First-principles data

DFT (PBEsol) predicts that SrNi3ZnAl (space group P2/m) has a cell volume V of 92.28 Å³ and a number of atoms in the cell of 6.
DFT (PBEsol) predicts that tetragonal Al₂ZnPtCa (space group I4mm, tetragonal) has a cell volume V (10 atoms) of 187.8 Å³.
DFT (PBE) predicts that hexagonal LiY₆Al (space group P6̄m2, hexagonal) has a cell volume V of 226.9 Å³, a number of atoms in the cell of 8 and a volume per atom of 28.36 Å³.
HSE06 hybrid DFT predicts that cubic RuNb₃ (space group Fm3̄m, cubic) has a cell volume V of 261.4 Å³, a number of atoms in the cell of 16 and a volume per atom of 16.34 Å³.
r2SCAN meta-GGA gives hexagonal Rh₆PaGeAs₃ (space group P6̄m2, hexagonal) a cell volume V of 171.5 Å³ and a number of formula units Z of 1.
MACE-MPA-0 (machine-learned potential) predicts that monoclinic WMoSi₃C₅ (space group Cm, monoclinic) has a cell volume V (20 atoms) of 230.9 Å³.
DFT (PBE) gives orthorhombic V₂Fe₂Cr₂Si₅ (space group Ibam, orthorhombic) a cell volume V of 528.0 Å³ and a number of atoms in the cell of 44.
PET-MAD-S 1.6 (machine-learned potential) predicts that trigonal Zn₃Hg₄MgS₈ (space group P3m1, trigonal) has a cell volume V of 369.4 Å³, a number of formula units Z of 1 and a volume per atom of 23.09 Å³.
vdW-DF predicts that orthorhombic PdNi₂TaTi₂Ge₃ (space group Amm2, orthorhombic) has a cell volume V (18 atoms) of 278.0 Å³.
DFT (PBEsol) predicts that AgNi7 (space group R-3m) has a cell volume V (hexagonal axes, Z = 3) of 269.7 Å³.
HSE06 hybrid DFT predicts that orthorhombic VCsTe₃ (space group C222₁, orthorhombic) has a cell volume V (20 atoms) of 707.9 Å³ and a volume per atom of 35.39 Å³.
PET-MAD-S 1.6 (machine-learned potential) gives ZrTiSi4 (space group P21/m) a cell volume V (12 atoms) of 185.2 Å³.